DFT results

Crystal	Space group	Method	Result
Be3MgNaF9	R3	r2SCAN	volume of the conventional unit cell (hexagonal axes) 554.0 Å³; number of formula units Z 3
orthorhombic perovskite barium metatitanate	-	r2SCAN	unit cell volume 130.2 Å³; number of atoms in the cell 10
Al2PAs	R3m	PBEsol	unit cell volume (hexagonal axes) 260.5 Å³; number of formula units Z 3
IrPrGe	Pnma	PET-OMat-S (machine-learned potential)	volume of the unit cell 246.3 Å³; number of atoms in the cell 12; volume per atom 20.52 Å³
dimolybdenum nitride	I4_1/amd	PET-OMat-S (machine-learned potential)	volume of the unit cell 144.6 Å³; number of atoms in the cell 12; volume per atom 12.05 Å³
PbZn2GeP4	I-4	PBE0	cell volume (16 atoms) 350.8 Å³
NiIrMo	P2_1/m	r2SCAN	unit cell volume 80.33 Å³; number of formula units Z 2; volume per atom 13.39 Å³
La8CSe4S3	R-3m	r²SCAN+rVV10	unit cell volume (hexagonal axes, 48 atoms) 1259 Å³